DFT (r2SCAN) run on Ti2Ni5Rh (Pbam) finished: formation energy per atom = -0.5 eV per atom
DFT (r2SCAN) run on NiCuO6 (R-3) (remark: doubtful) finished: formation energy per atom = 0.3 eV per atom
BLYP run on monoclinic CoAu₆In₂ (C2/m, monoclinic) (remark: doubtful: it includes the strain energy of another functional's geometry) finished: formation energy per atom = 0.1 eV per atom
MACE-MPA-0 (machine-learned potential) run on orthorhombic Ba₃CrN₃ (Cmcm, orthorhombic) finished: formation energy per atom = -0.7 eV per atom
DFT (r2SCAN) run on LiCdF3 (P6322) finished: formation energy per atom = -2.7 eV per atom
DFT (PBEsol) run on cubic RuCuAl₂ (Fm3̄m, cubic) finished: formation energy per atom = -0.4 eV per atom
DFT (r2SCAN) run on Ni3In2Bi5 (C2/m) finished: formation energy per atom = -0.1 eV per atom
hybrid DFT (HSE06) run on triclinic Ca₄Zr₃TiO₁₂ (P1̄, triclinic) finished: formation energy per atom = -3.4 eV per atom